First-principles data

| Compound | Space group | Functional | Result |
|---|---|---|---|
| monoclinic GeIrO4 | No. 14 | r2SCAN | cell volume V (72 atoms) 719.3 Å³ |
| orthorhombic Fe3Ru5Co2Ni4 | No. 38 | r2SCAN | cell volume (28 atoms) 338.1 Å³ |
| HgIn4Sb4S | R3m | PBEsol | volume of the unit cell (hexagonal axes) 987.8 Å³; number of atoms in the cell 30 |
| monoclinic BaCuN | No. 15 | r2SCAN | unit cell volume 743.0 Å³; number of atoms in the cell 36; volume per atom 20.64 Å³ |
| trigonal MnNi2 | No. 164 | MEAM (force field) | unit cell volume (Z = 1) 34.33 Å³; volume per atom 11.44 Å³ |
| monoclinic HoCr2O5 | No. 14 | r2SCAN+U | volume of the conventional unit cell 347.5 Å³; number of atoms in the cell 32 |
| PbBi2O6 | P-31m | PBEsol | volume of the conventional unit cell 143.4 Å³; number of atoms in the cell 9 |
| rhombohedral Lu6TeS12 | No. 148 | r2SCAN | volume of the conventional unit cell (hexagonal axes, Z = 3) 1292 Å³ |
| monoclinic ScBiS3 | No. 11 | r2SCAN+rVV10+SOC | unit cell volume (Z = 2) 254.5 Å³; volume per atom 25.45 Å³ |
| cubic germanium(II) telluride | No. 216 | PBE | volume of the unit cell 306.5 Å³; number of formula units Z 4; volume per atom 38.31 Å³ |
| ZrI2 | Pnma | vdW-DF3-opt2 | unit cell volume 379.0 Å³; number of atoms in the cell 12 |
| cubic ScNi4Cu | No. 216 | OFR2 | unit cell volume (Z = 4) 290.6 Å³ |
| C2H6Mg | P21/c | HSE06+D3(BJ) | unit-cell volume 148.1 Å³; number of atoms in the cell 18 |
| Ba3SiSe5 | I4/mcm | r2SCAN | unit cell volume (Z = 4) 1099 Å³ |
| sylvanite AgAuTe4 | - | r2SCAN | unit cell volume (Z = 2) 353.0 Å³; volume per atom 29.42 Å³ |
| Y3AsS3 | Pm-3m | r2SCAN | conventional cell volume 175.0 Å³; number of formula units Z 1; volume per atom 25.00 Å³ |
| Lu2NiO4 | Fmmm | GAM | unit cell volume (Z = 4) 340.7 Å³; volume per atom 12.17 Å³ |
| tetragonal PdAuGa2 | No. 123 | r2SCAN | volume of the conventional unit cell 62.74 Å³; number of atoms in the cell 4 |
| SiC3O8 | C2 | SevenNet-l3i5 (machine-learned potential) | unit cell volume 218.7 Å³; number of atoms in the cell 24 |
| orthorhombic CoPt2RhO5 | No. 44 | r2SCAN+U | volume of the conventional unit cell 207.2 Å³; number of atoms in the cell 18 |
| 4H-stannic sulfide | No. 186 | CHGNet 0.3.0+D3(BJ) (machine-learned potential) | unit cell volume (6 atoms) 134.8 Å³ |
| rhombohedral Bi2LaAlO6 | No. 146 | PBEsol | unit cell volume (hexagonal axes) 424.9 Å³; number of atoms in the cell 30 |
| ammonium chloride phase III | - | r2SCAN+rVV10 | unit cell volume 54.84 Å³; number of formula units Z 1 |
| orthorhombic GeSi3 | No. 67 | GFN1-xTB (tight binding) | cell volume 377.8 Å³; number of formula units Z 4 |